Calculated properties

With r2SCAN+U, we obtain for Ti2AsF (space group Cmmm) a unit cell volume (8 atoms) of 133.1 Å³.
With PBEsol, we obtain for 15R-zinc sulfide a conventional cell volume (hexagonal axes) of 576.5 Å³ and a number of atoms in the cell of 30.
Calculations on Cd₃Mg₂S₄Se (space group I-4m2) with PBEsol yield a unit-cell volume of 491.6 Å³, a number of formula units Z of 2 and a volume per atom of 24.58 Å³.
With r2SCAN+D3(BJ), we obtain for nickel gallium sulfide (space group P-3m1) (remark: not the ground state) a unit-cell volume (Z = 1) of 135.1 Å³.
Calculations on AlPd₃ (space group I4/mmm) with MEAM (force field) yield a unit cell volume (8 atoms) of 111.0 Å³.
Calculations on Pt8Al (space group I4/mmm) with PBEsol yield a cell volume V (Z = 2) of 266.6 Å³.
With PBE, we obtain for AlZrNi₂ (space group Fm-3m) a conventional cell volume of 230.2 Å³, a number of atoms in the cell of 16 and a volume per atom of 14.39 Å³.
With r2SCAN+rVV10, we obtain for PtTe8 (space group Fmmm) a conventional cell volume (36 atoms) of 1095 Å³.
With PBE, we obtain for gallium phosphide (space group P-6m2) a volume of the conventional unit cell (2 atoms) of 35.98 Å³.
Calculations on TiSr₃GeO₇ (space group I4mm) with r²SCAN yield a unit cell volume of 301.2 Å³, a number of formula units Z of 2 and a volume per atom of 12.55 Å³.
With r2SCAN+U, we obtain for VCsOF₃ (space group Pbam) a unit-cell volume (Z = 4) of 412.8 Å³.
With PET-OMat-S (machine-learned potential), we obtain for iridium monoboride (space group P-6m2) a volume of the unit cell of 21.87 Å³ and a number of atoms in the cell of 2.
With r²SCAN, we obtain for Zn₅Au (space group Cmmm) a unit cell volume of 175.6 Å³ and a number of formula units Z of 2.
With MACE-MPA-0 (machine-learned potential), we obtain for TiPt3 (space group I4/mmm) a unit cell volume of 123.3 Å³ and a number of atoms in the cell of 8.
Calculations on Be₂AuIr (space group Fm-3m) with PBE yield a unit-cell volume (16 atoms) of 188.3 Å³.
Calculations on Sn₃Ti₁₀Sb₃ (space group P-62m) with r²SCAN yield a cell volume V of 302.6 Å³, a number of atoms in the cell of 16 and a volume per atom of 18.91 Å³.